Calculated properties

Compound  Symmetry  Method  Volume per atom [A^3/atom]
NbMnIr2  P4/mmm  DFT (r2SCAN)  14.8
AsS2  C2/m  HSE06+D3  23.4
C10H11Br3N4NiO  P-1  r2SCAN+rVV10  11.9
Ti2RhGa  P4/mmm  DFT (r2SCAN)  15.1